{"compound": "FeCoPt₂O₆", "space_group": "No. 65", "method": "GGA-PBEsol", "cell volume V (Z = 2) [Å³]": 210.4}
{"compound": "La₂SbS₅Br", "space_group": "No. 62", "method": "r²SCAN", "cell volume V [Å³]": 890.6, "number of atoms in the cell": 36}
{"compound": "Ca₂Pt₉B₆", "space_group": "No. 166", "method": "r²SCAN", "cell volume V (hexagonal axes) [Å³]": 765.5, "number of atoms in the cell": 51}
{"compound": "Na2Zn2SiSe", "space_group": "P4mm", "method": "GGA-PBEsol", "cell volume V (Z = 1) [Å³]": 122.3}
{"compound": "TiCoNi₂Al₂", "space_group": "No. 65", "method": "PET-OMat-S (machine-learned potential)", "cell volume V (12 atoms) [Å³]": 149.5, "volume per atom [Å³]": 12.45}
{"compound": "HfMoFe4", "space_group": "F-43m", "method": "r²SCAN", "cell volume V [Å³]": 331.0, "number of atoms in the cell": 24, "volume per atom [Å³]": 13.79}
{"compound": "Sr₂CaMgCu₄Sb₄", "space_group": "No. 12", "method": "r²SCAN", "cell volume V [Å³]": 569.2, "number of formula units Z": 2}
{"compound": "LaTaPO", "space_group": "No. 129", "method": "HSE03+SOC", "cell volume V [Å³]": 149.2, "number of atoms in the cell": 8, "volume per atom [Å³]": 18.65}
{"compound": "Al₄AsPSb₂", "space_group": "No. 1", "method": "PET-OMat-S (machine-learned potential)", "cell volume V [Å³]": 414.1, "number of atoms in the cell": 16}
{"compound": "Zn₆In₅GaAs₆Te₆", "space_group": "No. 1", "method": "r²SCAN+rVV10", "cell volume V (24 atoms) [Å³]": 663.4, "volume per atom [Å³]": 27.64}
{"compound": "MgCeNi₂P₂", "space_group": "No. 164", "method": "r²SCAN", "cell volume V (Z = 1) [Å³]": 93.44, "volume per atom [Å³]": 15.57}
{"compound": "CuTa2Sb3", "space_group": "P-4m2", "method": "HSE", "cell volume V (6 atoms) [Å³]": 117.2, "volume per atom [Å³]": 19.53}
{"compound": "Li₅MgZnAs₃", "space_group": "No. 156", "method": "r²SCAN", "cell volume V (10 atoms) [Å³]": 167.1}
{"compound": "Sc₄SiS₃", "space_group": "No. 139", "method": "r²SCAN", "cell volume V (16 atoms) [Å³]": 294.7, "volume per atom [Å³]": 18.42}
{"compound": "Mg₂Sn₂Bi", "space_group": "No. 11", "method": "r²SCAN+rVV10", "cell volume V [Å³]": 262.1, "number of atoms in the cell": 10, "volume per atom [Å³]": 26.21}
{"compound": "ZrSi₅N₈", "space_group": "No. 82", "method": "GGA-PBE", "cell volume V (28 atoms) [Å³]": 300.2}